compound & symmetry & functional & remark & result \\
\hline
GdPt & Pnma & vdW-DF3-opt2 & - & magnetic moment 7.13 μB per formula unit \\
orthorhombic V2MnFe6Al3 & Immm & r2SCAN & - & magnetic moment 0.00 μB/formula unit \\
orthorhombic KHgZn & Pnma & r2SCAN & - & total spin moment per formula unit 0.00 μB \\
TiO2-II & Pbcn & r2SCAN & - & total spin moment 0.00 μB/formula unit \\
rhombohedral MnCoS2 & R-3m & WC & other calculations of this phase find no net moment & magnetic moment per formula unit 4.45 μB \\
orthorhombic Li2MgBr4 & Cmmm & r2SCAN+rVV10 & - & total magnetic moment per formula unit 0.00 μB \\
monoclinic Rb3MnGe2O7 & C2/c & PBE+U & another spin order may be lower & total spin moment 4.00 μB per formula unit \\
Th3P4-type La3Se4 & - & r2SCAN+rVV10 & - & net moment 0.00 μB/formula unit \\